First-principles data

WAl₃ (#123) | BEEF-vdW | cell volume: 63.32 Å³ | number of atoms in the cell: 4
orthorhombic BaI₂ (#62) | PBE+D3(BJ) | volume of the unit cell: 493.7 Å³ | number of atoms in the cell: 12
GaAs (#136) | DFT (PBEsol) | conventional cell volume: 191.9 Å³ | number of formula units Z: 4
TiVMoTe6 (Cm) | rVV10 | volume of the conventional unit cell (Z = 2): 483.5 Å³
ZrTi (P4/mmm) | r2SCAN meta-GGA | unit cell volume: 40.60 Å³ | number of formula units Z: 1 | volume per atom: 20.30 Å³
MgHg2SSe2 (Cmc21) | PET-MAD-S 1.6 (machine-learned potential) | volume of the unit cell: 655.1 Å³ | number of atoms in the cell: 24
Co₂O(PO₄) (#91) | r2SCAN+U | unit cell volume: 348.5 Å³ | number of formula units Z: 4 | volume per atom: 10.89 Å³
LiIrTe2 (P-3m1) | DFT (PBEsol) | cell volume V (Z = 1): 84.27 Å³